First-principles data

DFT-r2SCAN run on YAgSe2 (C2/m) finished: unit cell dimension a = 15.57 Å, cell length b = 4.190 Å, c = 7.217 Å, density = 5.612 g/cm³, average nearest-neighbor distance ⟨dNN⟩ = 2.701 Å, β (conventional cell) = 116.9 deg; vs measured: YAgSe2 (orthorhombic, AgErSe2 type, P212121): density 5.79 g/cm³ (X-ray density)
r2SCAN+rVV10 with HSE06 band edges run on P21/c As2Se3(010) on C2/c SrSiO3(11-1) finished: valence band step from the substrate to the film = 2.61 eV, conduction band step from the substrate to the film = -1.89 eV